We ran PET-MAD on a GaNi5Fe2(110) slab (Fmmm) and found that its MLIP molecular adsorption energy of H2O (MLIP-relaxed structures) is -0.85 eV.